Simulation summary

tetragonal CdMgSi2P4 (I-4), oxygen substitutional on phosphorus (O(P)), in the growth that favours it most by r2SCAN with HSE06 band edges -> formation energy ΔE_f with the Fermi level at the center of the bandgap 2.34 eV
monoclinic Al2Ag2TeS3 (C2) by r²SCAN -> Pugh ratio (K/G) 3.20, longitudinal sound velocity 4.40 km/s, shear sound velocity 2.07 km/s, v_m 2.32 km/s, θ_D 242 K, minimum lattice contribution to the thermal conductivity 0.58 W m⁻¹ K⁻¹
orthorhombic AlKRbF5 (Pmmm), +1.5% shear strain between [010] and [100] by r²SCAN -> lowest ω_opt(Γ) (< 0 if imaginary) 73.87 cm-1, mean electronic dielectric constant ε_∞ 1.838, n_∞ (orientational average) 1.356
triclinic CsP4H7 (P1) by r²SCAN -> Cs 5p PDOS per atom integrated over occupied states 6.0, normalized first moment of the occupied Cs 5p projected density of states about the VBM -8.97 eV, P 3p PDOS per atom integrated over occupied states 3.5, normalized first moment of the occupied P 3p projected density of states about the VBM -3.82 eV, H 1s PDOS per atom integrated over occupied states 0.9, normalized first moment of the occupied H 1s projected density of states about the VBM -6.02 eV
monoclinic PtZnAg2O4 (P2/m), no spin by r²SCAN -> crystal density 8.65 g/cm^3, cohesive energy 3.79 eV atom⁻¹
Heusler Co2MnSi (Fm-3m) by MS2 -> spin moment of cobalt 1.09 μB, spin moment of manganese 2.89 μB [experimental value: ordered moment = 0.75 μB (Heusler, for Co), ordered moment = 3.57 μB (Heusler, for Mn)]
monoclinic Sr6SeS5 (C2/m) by r2SCAN+rVV10 shifted to the HSE06 gap -> photon energy at which the direct absorption coefficient reaches 1 μm⁻¹ 3.83 eV, calculated onset–gap separation (E_onset − E_gap) 0.48 eV, photon energy at which the direct absorption coefficient reaches 10 μm⁻¹ 4.03 eV, α_direct at λ = 589 nm 0.00 per μm, theoretical maximum power conversion efficiency of a 0.5 μm thick solar cell from direct absorption 0.2 %
cubic Heusler GaMnNi2, (110) slab, outermost layer GaMnNi2, subsurface GaMnNi2 by r²SCAN -> surface relaxation Δz of the outer Ni atoms (relative to the slab center, outward positive) -0.13 Å, surface relaxation Δz of the outer Mn atoms (relative to the slab center, outward positive) 0.12 Å, surface relaxation Δz of the outer Ga atoms (relative to the slab center, outward positive) 0.11 Å
TiNi5 (Cmmm) by SevenNet-l3i5 (machine-learned potential) -> formation energy from the elements -0.34 eV atom⁻¹
LiScNiSi (F-43m), +2.4% biaxial strain in the (001) plane by BLYP -> E(ε) − E(0) 8.406 meV/atom, mean in-plane stress (negative in compression) 3.945 GPa
tetragonal Zn4HgSTe4 (I-4) by PBE0-1/3 -> lowest ω_opt(Γ) (< 0 if imaginary) 47.96 cm-1
orthorhombic C3H8MgN2O6 (P2_12_12_1) by r2SCAN+rVV10 -> O 2p PDOS per atom integrated over occupied states 4.8, normalized first moment of the occupied O 2p projected density of states about the VBM -2.68 eV